Formula, Symmetry, System, Method, Averaged surface energy E_surf [J/m²], Average tensile surface stress (τ11 + τ22)/2 [N/m]
cubic Laves phase LaAl2 (110), -, "outermost layer Al, subsurface LaAl and, on the other side, outermost layer LaAl, subsurface Al", r²SCAN, 1.23, 1.1
orthorhombic CuSnIrS4 (103), #74, "outermost layer Cu, subsurface 2 S and, on the other side, outermost layer 2 S, subsurface Cu, SnIr2 and 2 S", r²SCAN, 0.73, 0.4
hexagonal Mg2In (0001), #189, "outermost layer Mg3In, subsurface Mg3In2 and, on the other side, outermost layer Mg3In2, subsurface Mg3In", r²SCAN, 0.65, 0.1
hexagonal Zr5MnSb3 (0001), #189, "outermost layer a half layer of Zr, subsurface Mn and, on the other side, outermost layer a half layer of Zr, subsurface Zr3Sb3", r²SCAN, 1.35, 2.1